DFT results

Calculations on La4AuAsSe2 (P2/m) with r²SCAN+rVV10 yield an interband imaginary permittivity ε″ at 3 eV of 5.8 and an interband imaginary permittivity ε″ at 5 eV of 6.9.

With r²SCAN+rVV10, we obtain for NdTeO$_{3}$Br (P4/nmm, No. 129) a m$_{h}$* (ab plane) of 1.1 m0.

With r²SCAN, we obtain for AgCu$_{2}$AlSe$_{4}$ (I$\bar{4}$2m, No. 121) a principal EFG component V$_{zz}$ at the Ag site of 1.56 ×10²¹ V/m², a silver electric field gradient (EFG) asymmetry parameter of 0.00, a principal EFG component V$_{zz}$ at the Cu site of -0.03 ×10²¹ V/m², a principal EFG component V$_{zz}$ at the Al site of -0.50 ×10²¹ V/m², an aluminum electric field gradient (EFG) asymmetry parameter of 0.00 and an Al quadrupolar coupling constant C$_{Q}$ (absolute value) of 1.76 MHz.

With r²SCAN, we obtain for LaAgCdAs$_{2}$ (P3m1, No. 156) a principal EFG component V$_{zz}$ at the Cd site of -1.91 ×10²¹ V/m² and a cadmium electric field gradient (EFG) asymmetry parameter of 0.00.

Calculations on Al$_{2}$CO (Pna2$_{1}$, No. 33) with HSE yield a calculated min. direct gap of 4.42 eV and a calculated E$_{g}$^SOC of 3.93 eV.

With r²SCAN+rVV10 with HSE06 band edges, we obtain for a Br vacancy in alpha-TiNBr (Pmmn, No. 59) (in equilibrium with the phases into which the crystal would decompose) (remark: further charges may be stable) a formation energy at the VBM for charge state +1 of -0.23 eV and a formation energy at the VBM for charge state 0 of 1.36 eV.

Calculations on ordered ZnS$_{0.4}$Se$_{0.2}$Te$_{0.4}$ (R3m, No. 160) (+1% uniaxial strain along [1-100]) with r²SCAN yield a min. optical phonon freq. at Γ (imag. as negative) of 34.72 cm⁻¹.

Calculations on wadeite-type K$_{2}$TiSi$_{3}$O$_{9}$ with r²SCAN yield a highest LO frequency of the IR-active modes of 1133 cm⁻¹.

With r²SCAN, we obtain for ordered AlAs$_{0.5}$P$_{0.5}$ (I$\bar{4}$2d, No. 122) (at 300 K) a median phonon mean free path for heat conduction of 440 nm, a median heat-carrier speed of 3.6 km s⁻¹ and a median relaxation time of heat-carrying phonons of 110 ps.

Calculations on K$_{4}$NaMg$_{3}$F$_{12}$ (Im$\bar{3}$m, No. 229) with r²SCAN yield a volume of 13.4 A^3/atom.

With HSE, we obtain for Ca2HfWO6 (P21/c) an electronic contribution to the dielectric constant of 4.74, an optical index n of 2.18, a birefringence Δn of 0.051, a normal-incidence reflectivity from ε$_{∞}$ of 0.137 and an electronic polarizability of 16.4 Å³ per formula unit.

With TM, we obtain for TaV$_{2}$C$_{2}$ (R$\bar{3}$m, No. 166) a density of states within about 0.2 eV of the Fermi energy of 0.522 states/eV per atom.

With GGA-PBEsol, we obtain for Mo$_{2}$PtNi (Pmm2, No. 25) a density of states within about 0.2 eV of the Fermi energy of 0.808 states/eV per atom, an average Fermi velocity of 3.332 10⁵ m/s, an arithmetic mean of the Voigt and Reuss shear moduli of 126.8 GPa, a modulus of elasticity (Hill average) of 331.2 GPa, a ħω_p (directional average) of 4.984 eV and a ρ × λ (directional average) of 8.894 10⁻¹⁶ Ω m².

Calculations on SrPd2As2 (I4/mmm) with r²SCAN yield an electronic density of states at the Fermi level N(E$_{F}$) of 0.29 per eV per atom.

Calculations on KGaH$_{3}$BP$_{2}$O$_{10}$ (C2/c, No. 15) with r²SCAN shifted to the HSE06 gap yield a direct absorption onset at α = 1 μm⁻¹ of 7.66 eV, a calculated E$_{onset}$ − E$_{g}$ of 0.53 eV, a direct absorption onset at α = 10 μm⁻¹ of 8.64 eV, a direct absorption coefficient at 589 nm of 0.00 per μm and a maximum theoretical PV efficiency for a 0.5-micrometer-thick absorber (direct absorption only) of 0.0 %.

With r²SCAN, we obtain for La$_{2}$InSn (Amm2, No. 38) a bulk modulus of 54 GPa.

Calculations on Ba$_{2}$Ta$_{2}$O$_{7}$ (Cmcm, No. 63) with r²SCAN yield an electron band mass of 1.30 m0.

With r²SCAN, we obtain for Sc5CSe5 (C2/m) a mean Bader charge on scandium atoms of 1.74 e, a mean Bader charge on carbon atoms of -2.21 e and a mean Bader charge on selenium atoms of -1.30 e.

With r²SCAN, we obtain for Sc2NiAl4Si2 (I4/mmm) an average Bader volume per Sc atom of 12.0 Å³, an average Bader volume per Ni atom of 30.5 Å³, an average Bader volume per Al atom of 8.1 Å³ and an average Bader volume per Si atom of 30.6 Å³.

Calculations on Pt$_{3}$Au (R$\bar{3}$m, No. 166) with r²SCAN yield a Pt 5d contribution to N(E$_{F}$) in states per eV per Pt atom of 1.52 and an Au 5d contribution to N(E$_{F}$) in states per eV per Au atom of 0.22.

With LDA, we obtain for ordered ZnS$_{0.75}$Se$_{0.25}$ (Amm2, No. 38) a calculated E$_{g}$ (direct) of 1.497 eV.

With r²SCAN, we obtain for MgAl10O16 (R3m) a maximum Pockels coefficient r$_{max}$ of 0.14 pm/V, a (n³r)_max of 0.73 pm/V and a maximum n³r/ε with ε along the applied field of 0.09 pm/V.

With r²SCAN, we obtain for NbAuZn (I4mm, No. 107) a reflectance at 450 nm of 51 %, a reflectance at 550 nm of 51 %, a reflectance at 633 nm of 53 % and a reflectance at 650 nm of 53 %.

Calculations on ZrTiIr2As2 (Pm) with HSE yield a calculated bandgap of 1.30 eV.

With r²SCAN, we obtain for Sc12CuIn3 (P4/mmm) an electron count per formula unit in the interstitial region of 0.65.

Calculations on K$_{2}$Se$_{2}$ (P$\bar{6}$2m, No. 189) with HSE06+SOC yield an undoped thermopower at 900 K with ∇T along a of 189 μV K⁻¹ and a thermopower S (undoped, c direction, 900 K) of -794 μV K⁻¹.

With rVV10, we obtain for C6H8O4 (P-1) an enthalpy of formation of -0.52 eV per atom.

With r²SCAN+rVV10, we obtain for Rb$_{4}$NaTl$_{3}$I$_{8}$ (R$\bar{3}$m, No. 166) a mean Bader charge on rubidium atoms of 0.82 e, a mean Bader charge on sodium atoms of 0.88 e, a mean Bader charge on thallium atoms of 0.59 e and a mean Bader charge on iodine atoms of -0.74 e.

Calculations on ordered In$_{0.5}$Al$_{0.5}$P$_{0.5}$Sb$_{0.5}$ (R3m, No. 160) (+2.4% uniaxial strain along [1-100]) with PBEsol0 yield a calculated E$_{g}$ (direct) of 0.617 eV.

Calculations on a C substitutional on Sc in Sc$_{2}$O$_{3}$ glass (mean over sites) with HSE (remark: this method failed its lab check; a learned potential made the glass) yield a defect U_eff, charge state 0 of -1.32 eV.

Calculations on BaAl$_{2}$Ge$_{2}$O$_{8}$ (C2/c, No. 15) with r²SCAN yield a bulk modulus of 80 GPa.

Calculations on ZrSi2-type HfSi$_{2}$ (compare: mixture) with BEEF-vdW yield a BEEF-vdW formation energy of -0.529 eV per atom, a standard deviation σ$_{BEEF}$ of the formation energy E$_{f}$ of 0.197 eV per atom, an ensemble uncertainty of the reaction energy for formation from the competing phases of 72 meV per atom and a share of ensemble functionals that energetically favor it over the mixture of competing phases of 52 %.